indium aluminum fluoride (In2AlF6) in C2/m, No. 12; r2SCAN+D4; volume of the conventional unit cell 246.0 Å³; number of atoms in the cell 18
indium gallium antimonide (InGaSb2) in P3m1, No. 156; DFT (LDA); unit cell volume 124.2 Å³; number of formula units Z 1
rubidium sodium lithium telluride (Rb2NaLiTe2) in P-4m2, No. 115; DFT-r2SCAN; unit cell volume 211.6 Å³; number of atoms in the cell 6
intermetallic ErAu2 in I4/mmm, No. 139; DFT-r2SCAN; volume of the conventional unit cell 121.3 Å³; number of atoms in the cell 6
gallium aluminum antimonide (GaAl4Sb5) in Imm2, No. 44; DFT-PBEsol; cell volume 581.2 Å³; number of atoms in the cell 20
In3Ga9Al2 in Immm; DFT-r2SCAN; cell volume (28 atoms) 551.9 Å³
YScCS in R3m, No. 160; DFT-r2SCAN; unit cell volume (hexagonal axes) 205.6 Å³; number of atoms in the cell 12
francium potassium bromide (FrK3Br4) in Cmmm, No. 65; DFT-r2SCAN; conventional cell volume 643.7 Å³; number of atoms in the cell 16
rock-salt silver chloride in Fm-3m, No. 225; r2SCAN+D4; volume of the conventional unit cell 167.4 Å³; number of formula units Z 4
thallium tantalum sulfide (Tl4Ta2S11) in P-1, No. 2; r2SCAN+D3; volume of the conventional unit cell 870.4 Å³; number of atoms in the cell 34
Ga3PAs2 in Imm2, No. 44; DFT-PBEsol; cell volume (Z = 2) 261.1 Å³
BaSrHfSnO6 in P2/m, No. 10; DFT-r2SCAN; unit cell volume (10 atoms) 139.5 Å³
pentlandite-type Co8PdS8; DFT-r2SCAN; unit cell volume (68 atoms) 979.9 Å³
Ba6Ru2N6O in R-3, No. 148; r2SCAN+D3(BJ); volume of the conventional unit cell (hexagonal axes, 45 atoms) 957.4 Å³; volume per atom 21.28 Å³
reidite (zirconium silicate); PET-MAD-S 1.6+D3(BJ) (machine-learned potential); volume of the conventional unit cell (24 atoms) 234.4 Å³
H4MnO2Cl2 in C2/m, No. 12; DFT-PBE; volume of the unit cell 256.5 Å³; number of atoms in the cell 18
intermetallic Fe3Ni12Pt in P4/mmm, No. 123; DFT-r2SCAN; unit cell volume 177.9 Å³; number of atoms in the cell 16
calcium silver tin sulfide (CaAg2SnS4) in I-42m, No. 121; DFT-r2SCAN; unit-cell volume (16 atoms) 410.1 Å³; volume per atom 25.63 Å³
intermetallic Pt7Ni4 in P-1, No. 2; PET-OMat-S (machine-learned potential); unit-cell volume (11 atoms) 154.5 Å³
Tl2Ca3I8 in R-3m; r2SCAN+rVV10; cell volume V (hexagonal axes) 1714 Å³; number of atoms in the cell 39; volume per atom 43.96 Å³
Y2MgTe4 in Imma; r2SCAN+rVV10; unit cell volume (Z = 4) 893.2 Å³
titanium vanadium sulfide (Ti3VS6) in R-3, No. 148; DFT-PBEsol; unit cell volume (hexagonal axes, Z = 3) 495.3 Å³
Al3CO2 in P1, No. 1; r2SCAN+rVV10; volume of the conventional unit cell 744.5 Å³; number of formula units Z 12
titanium carbide (Ti6C5) in C2/m, No. 12; DFT-PBEsol; volume of the conventional unit cell (22 atoms) 239.0 Å³; volume per atom 10.86 Å³